First-principles data

A15 V3Si in Pm-3n by r²SCAN-L → volume of the conventional unit cell 102.9 Å³, number of formula units Z 2